At the MACE-MPA-0 (machine-learned potential) level, Co2IrSi3 (P4/mmm, no. 123) (at the lattice parameters of Ru2IrSi3) shows a frequency of the lowest Γ-point optical mode (negative values denote imaginary frequencies) of -86.65 1/cm. At the r2SCAN+rVV10 with HSE06 band edges level, F-43m ZnTe(110) on I41/amd ZrSiO4(100) shows a band offset VBM(ZnTe) − VBM(ZrSiO4) of 3.73 eV and a band offset CBM(ZnTe) − CBM(ZrSiO4) of -0.726 eV.